Calculated properties

We ran r2SCAN on Al2FeTa in C2/m and found that its maximum local magnetic moment is 2.15 μ_B, its saturation magnetisation μ_0M_s is 0.00 T, its magnitude of the spin polarisation of the Fermi-level density of states is 0.00 % and its ferromagnetic stabilization energy relative to the lowest competing magnetic order is -27.2 meV per magnetic atom.